First-principles data

compound, symmetry, case, functional, minimum optical phonon frequency ω_min at the Γ point (imaginary modes negative) [cm⁻¹]
CoPtF6, R-3, "+1.6% biaxial strain in the (10-10) plane, other dimensions held", PBEsol, 119.8
Hg₃Se₂Te, Imm2, -, Stillinger-Weber (force field), 49.32
RbBrF₂, R-3m, ε_biax = -2.25% in the (0001) plane, HISS, 76.66
delafossite YCuO₂, R-3m, applied [11-20]–[1-100] shear of +4.5%, PBEsol, 121.6